DFT results

[r²SCAN] ordered BeSn₀.₅Si₀.₅P₂ (I4̄, #82): highest polar longitudinal frequency = 614 cm-1
[r²SCAN+rVV10] CaLaSb (I4/mmm, #139): states at Fermi level with spin-orbit coupling = 0.52 per eV per atom
[r²SCAN+U] alpha-quartz silicon(IV) oxide: bulk modulus = 38 GPa; vs measured: bulk modulus 36.4 GPa (quartz)
[r²SCAN+rVV10] Cl₈CsH₂Ru (C2/m, #12): calculated band gap = 0.91 eV
[r²SCAN] MgRh₄Ti₃ (R3̄m, #166): resistivity times mean free path along worst axis = 11.4 ×10⁻¹⁶ Ω m²
[r²SCAN] AsCs₂NaO₄ (P2₁/m, #11): energy of formation = -1.88 eV/atom
[r²SCAN+U] Fe₂O₁₈Se₆Sr₃ (R3̄c, #167), 600 K: lattice thermal conductivity within one 100 nm grain (a) = 1.2 W/(m K), lattice thermal conductivity within one 100 nm grain (b) = 1.2 W/(m K), lattice thermal conductivity within one 100 nm grain (c) = 0.96 W/(m K)
[r²SCAN] Sr2RhIrIn4 (Amm2): permittivity at 633 nm (ε1) = -3.7, permittivity at 633 nm (ε2) = 11
[r²SCAN with HSE06 band edges] Pt₃Se₈Ta₂ (Pbam, #55), Eu_Pt, at (0, 0, 0), Wyckoff 2a: transition level above valence band (+1/0) = 0.71 eV, transition level below conduction band (+1/0) = 0.46 eV
[r²SCAN+rVV10 with independent particles and HSE06's gap, at 589 nm] Cl₈S₁₄Sn₄W₇ (P3, #143): birefringence at 589 nm, if that lies below the direct gap = 0.825, refractive index at 589 nm, if that lies below the direct gap = 3.07
[r²SCAN] HfScSi₄ (Amm2, #38): quadrupole coupling size (Hf) = 227 MHz, highest NQR line (Hf) = 48.6 MHz
[r²SCAN+rVV10 shifted to the HSE06 gap] Br₆CsPbY (P312, #149): refractive index at 589 nm (across c) = 1.90, refractive index at 589 nm (along c) = 1.85